Simulation summary

orthorhombic ZrMnSi₂ (Immm, no. 71) | DFT-r2SCAN | maximum spin moment within an atomic sphere 2.45 Bohr magnetons | min E(other magnetic orders) − min E(altermagnetic orders) -22 meV per magnetic atom
orthorhombic MgV₂O₅ (Cmcm, no. 63) | r2SCAN+U | maximum spin moment within an atomic sphere 0.70 Bohr magnetons